Calculated properties

formula & space group & functional & spin contribution to the magnetization [T] \\
\hline
Mn$_{2}$CoPd & P4/mmm, #123 & r²SCAN+SOC & 2.01 \\